DFT results

orthorhombic H5NCl2 in Imm2, pressurized to 2 GPa
functional: HSE06+BSE
ground-state direct-exciton binding energy: 1.149 eV
lowest bright exciton energy: 6.038 eV
n at 589 nm including e–h interaction: 1.729

BaAl2SnO6 in P4/mmm
functional: MS-PBEl
ΔHf: -2.18 eV/atom

rhombohedral In3Al2N4Sb in R3m
functional: PBEsol
near-Fermi-level density of states (DOS, window half-width ≈ 0.2 eV): 0.123 states/eV per atom

Ag2PO3F in C2/c
functional: r2SCAN
specific heat cv at 298 K: 0.420 J/g·K